First-principles data

## tantalum niobium nitride (Ta2NbN3) (space group P-6m2, hexagonal)
PBEsol results
lowest optical phonon frequency at Γ (imaginary shown as negative): 132.0 cm⁻¹

## gallium monophosphide, (001) plane strained biaxially by +1.6%
PBEsol results
mh* (harmonic average over directions): 0.195 m₀
strain-induced change in total energy: 4.166 meV atom⁻¹
average in-plane stress (tensile positive): 2.144 GPa
experiment: unstrained GaP (F-43m): hole mass = 0.67 m_e (300 K)

## NdLi5B16O28 (space group P1, triclinic)
r²SCAN results
mass density: 2.76 g/cm^3
decomposition energy ΔEd (compound minus competing phases): 36 meV atom⁻¹

## La2SeS2 (space group Pnma, orthorhombic)
HSE06 results
decomposition energy ΔEd (compound minus competing phases): 28 meV atom⁻¹